Computed values

Cu₂Y₂Ge in Cmmm by SevenNet-0 (machine-learned potential) => shear modulus (VRH average) 19.21 GPa, VRH Young's modulus 52.72 GPa, Voigt-Reuss-Hill Poisson ratio ν_VRH 0.372, speed of sound (longitudinal, polycrystalline) 3.827 km/s, shear sound speed (polycrystalline) 1.727 km/s, Debye temperature from elastic constants 215.5 K
CdGaAsS in R3m by PET-OMAD-S+D3(BJ) (machine-learned potential) => shear modulus (VRH average) 25.87 GPa, VRH Young's modulus 68.78 GPa, C11 105.1 GPa, C12 47.55 GPa, C13 43.77 GPa, C33 125.5 GPa
Ta2Ti5 in C2/m by SevenNet-0 (machine-learned potential) => shear modulus (VRH average) 9.44 GPa, VRH Young's modulus 27.64 GPa, Voigt-Reuss-Hill Poisson ratio ν_VRH 0.464, speed of sound (longitudinal, polycrystalline) 4.121 km/s, shear sound speed (polycrystalline) 1.075 km/s, Debye temperature from elastic constants 140.8 K
In6P3AsSb2 in P3m1 by PET-OMat-S (machine-learned potential) => shear modulus (VRH average) 22.01 GPa, VRH Young's modulus 57.00 GPa, C11 77.96 GPa, C12 29.57 GPa, C13 28.51 GPa, C33 87.95 GPa
Zn₂Hg₂SeS₃ in C2 by Stillinger-Weber (force field) => shear modulus (VRH average) 26.26 GPa, VRH Young's modulus 70.22 GPa, highest zone-center phonon frequency of the computed cell 435.5 cm⁻¹, enthalpy of mixing ΔH_mix from the I4̄2d end members HgZnS₂ and HgZnSe₂ 5.542 meV atom⁻¹, Voigt-Reuss-Hill Poisson ratio ν_VRH 0.337, speed of sound (longitudinal, polycrystalline) 4.107 km/s
WZnPb₂O₆ in Fm3̄m by PBEsol => shear modulus (VRH average) 50.10 GPa, VRH Young's modulus 135.8 GPa, C11 214.3 GPa, C12 126.7 GPa, C44 54.78 GPa
IrZr₆Sb₂ in P6̄2m by PET-OMat-S (machine-learned potential) => shear modulus (VRH average) 50.94 GPa, VRH Young's modulus 132.6 GPa, C11 177.6 GPa, C12 86.33 GPa, C13 79.81 GPa, C33 158.4 GPa
YInSc₂N₄ in Cmmm by PBEsol => shear modulus (VRH average) 119.0 GPa, VRH Young's modulus 295.7 GPa, Voigt-Reuss-Hill Poisson ratio ν_VRH 0.242, speed of sound (longitudinal, polycrystalline) 7.713 km/s, shear sound speed (polycrystalline) 4.499 km/s
Zn2SnGeAs4 in Pc, 2 + 2 superlattice by PET-OMAD-S (machine-learned potential) (remark: doubtful: a label or description may not fit the structure that was computed) => shear modulus (VRH average) 32.45 GPa, VRH Young's modulus 82.64 GPa
GaIn₅As₄Sb₂ in C222 by MACE-MPA-0+D3(BJ) (machine-learned potential) => shear modulus (VRH average) 19.81 GPa, VRH Young's modulus 52.86 GPa, highest zone-center phonon frequency of the computed cell 229.9 cm⁻¹, Voigt-Reuss-Hill Poisson ratio ν_VRH 0.334, empirically estimated Vickers hardness 2.992 GPa, speed of sound (longitudinal, polycrystalline) 3.789 km/s
Sn₂InCuBa in Imm2 by PET-MAD-S 1.6 (machine-learned potential) => shear modulus (VRH average) 28.10 GPa, VRH Young's modulus 71.16 GPa, Voigt-Reuss-Hill Poisson ratio ν_VRH 0.266, speed of sound (longitudinal, polycrystalline) 3.568 km/s, shear sound speed (polycrystalline) 2.014 km/s, Debye temperature from elastic constants 223.7 K
Ni₇Cu₅ in P3m1 by PET-OMat-S (machine-learned potential) => shear modulus (VRH average) 69.88 GPa, VRH Young's modulus 185.6 GPa, C11 294.0 GPa, C12 143.3 GPa, C13 106.0 GPa, C33 322.3 GPa